According to PET-OMat, anharmonic (SCPH), on a structure that the potential relaxed and DFT didn't, Hg₂Cu₂AsI₃ [P4̄m2] (temperature: 600) has a F_vib(600 K, SCPH, MLIP) of -273.6 meV atom⁻¹, a vibrational entropy at 600 K from SCPH with a machine-learning potential of 551.2 J/(mol K) and a σ^A (600 K, SCPH, MLIP, no zero-point motion) of 0.59.